Ba6IrAg2Au (No. 14), Mössbauer hyperfine parameters of 193Ir | DFT-r2SCAN | Ir IS vs. Ir metal: 3.28 mm/s
Sr6SbP3 (No. 11) | r2SCAN+rVV10 | energy offset between the first and second valence bands: 0.02 eV